{"formula": "rock-salt YS", "sg": "Fm-3m", "xc": "r2SCAN+rVV10", "total spin moment [μB per formula unit]": 0.00}